Calculated properties

Compound & Symmetry & Functional & Formation energy from the elements [eV atom⁻¹] \\
\hline
Ni6 Sb1 Sn1 & P$\bar{6}$m2 & DFT-HSE06 & -0.16 \\
Ag1 Cu1 Hg1 Se4 Sn1 & Ama2 & SevenNet-0 (machine-learned potential) & -0.24 \\
Ba3 O9 Te2 & R$\bar{3}$c & DFT-r2SCAN & -2.15 \\
Mn1 Si1 Zr1 & Pnma & DFT-r2SCAN & -0.77 \\